Computed values

* Fm-3m Th(110) on P63mc CdSe(11-20): r²SCAN+rVV10 with HSE06 band edges (remark: this method failed a lab check: a barrier's change between two metals on one substrate) electron barrier -0.27 eV, hole barrier 1.73 eV